Computed values

[r2SCAN] Li2MgTiO4 (I4/mmm, tetragonal): density = 3.64 g/cm³, energy above competing phases = 95 meV/atom, cohesive energy = 5.42 eV/atom
[r2SCAN] PbBrCl (P4/nmm): density = 5.934 g/cm³, mean distance to the nearest neighbour = 2.909 Å, lattice constant a = 4.924 Å, mean distance from the Br site to its 4 nearest neighbours = 3.083 Å
[r2SCAN] KMgBi (P4/nmm, tetragonal): density = 4.48 g/cm³, energy above competing phases = -148 meV/atom, cohesive energy = 2.24 eV/atom
[r²SCAN+rVV10] TeOF2 (P4_1, tetragonal): density = 4.82 g/cm³, cohesive energy = 3.59 eV/atom
[r²SCAN+rVV10] PdTl3I (Pm-3m, cubic): density = 9.17 g/cm³, cohesive energy = 2.95 eV/atom, states at Fermi level = 0.199 per eV per atom
[r2SCAN] NiMn2Cr2Se6 (P-31c): density = 5.74 g/cm³, energy above competing phases = 36 meV/atom, cohesive energy = 3.79 eV/atom
[PBE] NiZnSb (F-43m): density = 7.73 g/cm³, energy above competing phases = -19 meV/atom, cohesive energy = 3.08 eV/atom, states at Fermi level = 0.40 per eV per atom
[r²SCAN+U] LiMnFeO4 (Cc, monoclinic): density = 4.45 g/cm³, energy above competing phases = 58 meV/atom